DFT results

- cubic Cr3Ge (Pm-3n): r²SCAN heat capacity Cv at 50 K 12.8 J/(mol K), heat capacity Cv at 100 K 48.8 J/(mol K), heat capacity Cv at 200 K 81.6 J/(mol K), heat capacity Cv at 298 K 90.8 J/(mol K), heat capacity Cv at 600 K 97.6 J/(mol K), heat capacity Cv at 1000 K 98.8 J/(mol K)
- orthorhombic C6H4Cl2N2NiS (Pmma): r2SCAN+rVV10 heat capacity Cv at 50 K 40 J/(mol K), heat capacity Cv at 100 K 91 J/(mol K), heat capacity Cv at 200 K 150 J/(mol K), heat capacity Cv at 298 K 194 J/(mol K), heat capacity Cv at 600 K 285 J/(mol K), heat capacity Cv at 1000 K 336 J/(mol K)
- tetragonal BaSeO4 (I4_1/a): r²SCAN heat capacity Cv at 50 K 34.8 J/(mol K), heat capacity Cv at 100 K 64.8 J/(mol K), heat capacity Cv at 200 K 96.0 J/(mol K), heat capacity Cv at 298 K 113.4 J/(mol K), heat capacity Cv at 600 K 136.8 J/(mol K), heat capacity Cv at 1000 K 144.6 J/(mol K)
- K2ReF6 (P-3m1): r²SCAN heat capacity Cv at 50 K 63.0 J/(mol K), heat capacity Cv at 100 K 121.5 J/(mol K), heat capacity Cv at 200 K 171.9 J/(mol K), heat capacity Cv at 298 K 194.4 J/(mol K), heat capacity Cv at 600 K 216.0 J/(mol K), heat capacity Cv at 1000 K 221.4 J/(mol K)
- rhombohedral LiAuF6 (R-3): r²SCAN heat capacity Cv at 50 K 34.4 J/(mol K), heat capacity Cv at 100 K 78.4 J/(mol K), heat capacity Cv at 200 K 133.6 J/(mol K), heat capacity Cv at 298 K 160.8 J/(mol K), heat capacity Cv at 600 K 188.0 J/(mol K), heat capacity Cv at 1000 K 195.2 J/(mol K)
- Bi2MnS4 (Fd-3m): r2SCAN+rVV10 heat capacity Cv at 50 K 59.5 J/(mol K), heat capacity Cv at 100 K 113.4 J/(mol K), heat capacity Cv at 200 K 153.3 J/(mol K), heat capacity Cv at 298 K 164.5 J/(mol K), heat capacity Cv at 600 K 172.2 J/(mol K), heat capacity Cv at 1000 K 173.6 J/(mol K)
- orthorhombic ordered In0.5Al0.5N (Pna2_1): r²SCAN heat capacity Cv at 50 K 4.6 J/(mol K), heat capacity Cv at 100 K 12.2 J/(mol K), heat capacity Cv at 200 K 25.2 J/(mol K), heat capacity Cv at 298 K 34.4 J/(mol K), heat capacity Cv at 600 K 44.8 J/(mol K), heat capacity Cv at 1000 K 48.0 J/(mol K)
- SrMnO2I (Cmcm): r2SCAN+U heat capacity Cv at 50 K 35.5 J/(mol K), heat capacity Cv at 100 K 63.0 J/(mol K), heat capacity Cv at 200 K 90.5 J/(mol K), heat capacity Cv at 298 K 104.5 J/(mol K), heat capacity Cv at 600 K 118.5 J/(mol K), heat capacity Cv at 1000 K 122.5 J/(mol K)